Calculated properties

The sulfur-phosphorus pair (S_P–P_In) in InP was studied in HSE06, where its binding energy (positive if they attract) (P_In(0) + S_P(+1) → P_In–S_P(+1)) equals 1.02 eV.
NdBi₃O₆ in R3, No. 146 was studied in r2SCANh (remark: without LO-TO splitting), where its highest zone-center phonon frequency equals 567 cm⁻¹.
GeS in P2₁/m, No. 11 was studied in r2SCAN and r2SCAN+rVV10, where its highest polar longitudinal frequency equals 313 cm-1.
Within PBEsol, La2Ga3C in Imm2 is found to have a volume of 20 Å³ per atom.
The (11-23) surface of V3N2 in R-3c was studied in r²SCAN, where its work function equals 4.3 eV.
Mg₅Zn₆Al in Immm, No. 71 was studied in r²SCAN, where its formation energy equals 0.0 eV per atom.
Within r²SCAN, ZrRh4Zn3 in P4/mmm is found to have a reflectance (450 nm) of 53 %, a reflectance (550 nm) of 54 %, a reflectance (633 nm) of 50 % and a reflectance (650 nm) of 50 %.
Within PBEsol, Zr₂VIn₃ in R3̄m, No. 166 is found to have a lowest optical phonon at the zone centre (negative if imaginary) of 34.64 cm⁻¹.